{"formula": "cobalt blue (CoAl₂O₄)", "xc": "r2SCAN", "phonon mean-free-path at a normalised accumulated thermal conductivity of 0.5 at 300 K (Peierls–Boltzmann equation, r²SCAN) [nm]": 82.6, "relative weight of four-phonon processes in the scattering of heat-conducting phonons at 300 K (r2SCAN Boltzmann transport) [%]": 2.7}
{"formula": "Ca2MnTiO6", "sg": "P21/c", "xc": "r2SCAN", "phonon mean-free-path at a normalised accumulated thermal conductivity of 0.5 at 300 K (Peierls–Boltzmann equation, r²SCAN) [nm]": 27.4, "relative weight of four-phonon processes in the scattering of heat-conducting phonons at 300 K (r2SCAN Boltzmann transport) [%]": 7.1}
{"formula": "LaSnO", "sg": "P4/nmm", "xc": "r2SCAN", "phonon mean-free-path at a normalised accumulated thermal conductivity of 0.5 at 300 K (Peierls–Boltzmann equation, r²SCAN) [nm]": 5.3, "relative weight of four-phonon processes in the scattering of heat-conducting phonons at 300 K (r2SCAN Boltzmann transport) [%]": 11.4}
{"formula": "Na₂VO₃", "sg": "Pnma", "xc": "r2SCAN", "phonon mean-free-path at a normalised accumulated thermal conductivity of 0.5 at 300 K (Peierls–Boltzmann equation, r²SCAN) [nm]": 4.0, "relative weight of four-phonon processes in the scattering of heat-conducting phonons at 300 K (r2SCAN Boltzmann transport) [%]": 13.8}
{"formula": "CdZnPb₂As₄", "sg": "I4̄", "xc": "r²SCAN+rVV10", "phonon mean-free-path at a normalised accumulated thermal conductivity of 0.5 at 300 K (Peierls–Boltzmann equation, r²SCAN) [nm]": 232.1, "relative weight of four-phonon processes in the scattering of heat-conducting phonons at 300 K (r2SCAN Boltzmann transport) [%]": 25.2}
{"formula": "PbCu2FeSe4", "sg": "I-42m", "xc": "r2SCAN", "phonon mean-free-path at a normalised accumulated thermal conductivity of 0.5 at 300 K (Peierls–Boltzmann equation, r²SCAN) [nm]": 53.1, "relative weight of four-phonon processes in the scattering of heat-conducting phonons at 300 K (r2SCAN Boltzmann transport) [%]": 14.5}